First-principles data

Compound; Space group; Functional; Cell volume [Å³]; Number of atoms in the cell; Volume per atom [Å³]
barium copper oxide (BaCu3O4); Pm-3n, #223; MACE-MPA-0 (machine-learned potential); 207.3; 16; 12.95